We ran HSE06 on Ba3Mo2O2(PO4)4 in P-1, No. 2 and found that its calculated min. direct gap is 2.83 eV.

When InSiS3 in P-31m, No. 162 (+1% equibiaxial strain in (0001), other strain components zero) is calculated with r2SCAN+D4, the strain energy is 2.250 meV/atom and the direction-averaged in-plane stress σip (positive for tension) is 1.605 GPa.